Calculated properties

[r²SCAN+rVV10 shifted to the HSE06 gap] LuOAt (P4/nmm): n(0) = 2.32, high-frequency dielectric constant = 5.39, real refractive index (589 nm) = 2.42, static electronic birefringence = 0.177, Δn(589 nm) = 0.217, Abbe number = 18
[r2SCAN] TaNb2Ru5 (Pbam): L* value = 81, colour parameter a* = -1, b* = -2, C* (CIELAB color) = 2
[r2SCAN] BaCuScS3 (Cmcm, orthorhombic): shear modulus G = 39.1 GPa, modulus of elasticity = 97.7 GPa, transverse contraction ratio = 0.25, D_calc = 4.43 g/cc, incompressibility K = 64.8 GPa, elastic anisotropy index Aᵁ = 0.39
[r2SCAN] Fe2Si (diiron silicide) (P-3m1, trigonal): ZPE-induced relative change in equilibrium volume = 0.71 % of volume, equilibrium volume at room temperature = 10.69 Å^3/atom, density ρ at room temperature = 7.24 g/cc, static bulk modulus B0 = 234 GPa, bulk modulus of elasticity at 0 K = 226 GPa, bulk modulus of elasticity at room temperature = 219 GPa; vs experiment: Fe2Si (phase not stated): density = 7 g/cm³
[PBEsol] RuNi3Ge2Si2 (Amm2, orthorhombic), +2% uniaxial strain along [010]: N(E) within ~0.2 eV of EF = 0.193 states/eV per atom, energy relative to the unstrained structure = 1.340 meV atom⁻¹, uniaxial stress (tension positive) = 2.097 GPa
[HSE06] La4Co3CrO12 (P-1, triclinic): highest Cr on-site moment magnitude within atom-centered spheres = 2.40 μ_B
[r2SCAN] Ti6Ga2C(1 1 0) slab (Fm-3m, cubic), terminated by a half-occupied layer of Ti, with Ti2Ga2C beneath: E_surf = 2.2 J/m²
[r²SCAN with HSE06 band edges] rhombohedral lanthanum oxyfluoride (R-3m, rhombohedral), N at the O position, in the growth that favours it most: formation energy in the +3 charge state with the Fermi level at the valence band maximum = -3.10 eV, formation energy in the +2 charge state with the Fermi level at the valence band maximum = -1.93 eV, formation energy in the 0 charge state with the Fermi level at the valence band maximum = 1.85 eV, formation energy in the -1 charge state with the Fermi level at the valence band maximum = 3.99 eV
[r²SCAN shifted to the HSE06 gap] Na2AcNpO6 (P21/c): n(0) = 2.01, high-frequency dielectric constant = 4.05, real refractive index (589 nm) = 2.08, static electronic birefringence = 0.014, Δn(589 nm) = 0.014, Abbe number = 19
[r²SCAN+U] V4O7 (tetravanadium heptoxide) (P-1, triclinic), (1 2 0) face, on: anion: anion-site adsorption energy of CH3 = 0.38 eV
[r2SCAN] RuP3 (Im-3, cubic): incompressibility = 162 GPa
[r²SCAN+rVV10 with HSE06 band edges] SrTiO3(110)/AgInO2(01-12) interface: VBM of the film relative to the substrate = -0.88 eV, CBM of the film relative to the substrate = 0.84 eV
[r²SCAN+rVV10] amorphous Zr57Hf33Nb10 oxide (remark: a learned potential made the glass): material density = 6.56 g/cc
[r2SCAN] Ca5Zn4In (P4/mmm, tetragonal): incompressibility = 37 GPa
[PBEsol] Mn3Fe3Co2Ni2 (P4mm, tetragonal), Cu at the Ni position (site 1 of 2), 25% Cu (remark: doubtful): N(E) within ~0.4 eV of EF = 1.306 states/eV per atom, degree of spin polarisation around EF = 10.51 %, total magnetic moment per cell = 17.6 μ_B, largest local spin magnetic moment μ_spin = 2.351 μ_B
[MACE-MPA-0 (machine-learned potential)] In3Ga3As2Sb4 (C222, orthorhombic), 2 + 2 superlattice: V/N = 25 Å^3/atom
[rVV10] CdPbAsSb (Cc, monoclinic): N(E) within ~0.2 eV of EF = 0.152 states/eV per atom
[r2SCAN] Na3PbF7 (Cm): lead 6s occupation number per atom = 0.8, band center ε_6s − E_VBM of occupied Pb states = -5.90 eV, lead 6p occupation number per atom = 0.7, band center ε_6p − E_VBM of occupied Pb states = -2.79 eV, fluorine 2p occupation number per atom = 5.6, band center ε_2p − E_VBM of occupied F states = -1.25 eV
[r²SCAN+U+rVV10] LaFe2Br8 (Cm, monoclinic): energy above hull (E_hull) = 126 meV atom⁻¹, D_calc = 4.05 g/cc
[r2SCAN] Al3BC3 (P63cm, hexagonal): Al-projected mean phonon frequency = 369 cm^-1, B-projected mean phonon frequency = 703 cm^-1, C-projected mean phonon frequency = 671 cm^-1
[r2SCAN] CuPdOSe(1 0 0) slab (P4/nmm, tetragonal), CuPdOSe-terminated, with CuPdOSe beneath: change in distance of the outermost Cu atoms from the slab midplane on relaxation = -1.01 Å, change in distance of the outermost Pd atoms from the slab midplane on relaxation = -0.28 Å, change in distance of the outermost O atoms from the slab midplane on relaxation = 0.54 Å, change in distance of the outermost Se atoms from the slab midplane on relaxation = 0.62 Å
[r²SCAN+rVV10 shifted to the HSE06 gap] K2Hf2S5 (C2/c, monoclinic): n(0) = 2.25, high-frequency dielectric constant = 5.06, real refractive index (589 nm) = 2.39, static electronic birefringence = 0.060, Δn(589 nm) = 0.086, Abbe number = 11
[r²SCAN+rVV10] SrPrInS4 (Pnma, orthorhombic): D_calc = 4.69 g/cc, energy relative to competing phases = 37 meV atom⁻¹
[r2SCAN] Hf6In2N(20-21) slab (P-3m1, trigonal): E_surf = 1.8 J/m²
[HSE06+SOC] Ba3Si4 (P42/mnm): undoped electrical conductivity over relaxation time at room temperature = 0.0043 ×10¹⁸ per Ω m s, undoped electrical conductivity over relaxation time at 600 K = 0.28 ×10¹⁸ per Ω m s, undoped electrical conductivity over relaxation time at 900 K = 1.4 ×10¹⁸ per Ω m s
[r²SCAN+rVV10] Cu2HgZnBr6 (C2, monoclinic): magnetization M = 0.0 μB/atom
[r²SCAN+rVV10] MgHgTe2 (Pmn21, orthorhombic), at 300 K: heat-carrier mean free path (median) = 20 nm, median group velocity of heat-carrying phonons = 1.4 km/s, median relaxation time τ of the heat carriers = 13 ps
[r2SCAN] Ca2MnTiO6 (P21/c, monoclinic): largest atomic magnetic moment = 2.44 μ_B, spontaneous magnetization = 0.00 T, energy of the lowest non-ferromagnetic order relative to the ferromagnetic state = -17 meV per magnetic atom
[r²SCAN with HSE06 band edges] LaSe on top of 4H-SiC(000-1) (remark: this method failed its lab check): barrier height ΦBn = 2.88 eV, barrier height ΦBp = 0.26 eV
[r²SCAN+SOC] YNbN2 (P63/mmc, hexagonal) (remark: The undoped crystal's own electrons and holes change the coefficient by 10 μV/K or more up to 10¹⁸ per cm³ at 300 K, up to 10¹⁹ at 600 K and up to 10²⁰ at 900 K, and the second set's often at heavier doping and lower temperature too. Those values hang on the gap, and on giving electrons and holes the same relaxation time. r2SCAN usually makes a gap too narrow. HSE06 gives these bands a gap of 0.35 eV): intrinsic Seebeck coefficient at room temperature = 62 μV/K, intrinsic Seebeck coefficient at 600 K = 21 μV/K
[r2SCAN] Mg3In4Al (I4/mmm, tetragonal): incompressibility = 49 GPa
[r²SCAN with HSE06 band edges] UO2Cl2 (uranyl chloride) (Pnma, orthorhombic), F at the O position, site 4c at 0.3 0.25 0.94 (remark: further charges may be stable): unpaired electron number in the q = +1 state = 0.00, unpaired electron number in the q = 0 state = 1